At the r²SCAN+rVV10 level, Ba4SiTe2 (I-42d) shows a net magnetic moment μ of 0.00 μ_B/atom.
At the DFT-r2SCAN level, ScAl (P4/mmm) shows a net magnetic moment μ of 0.00 μ_B/atom.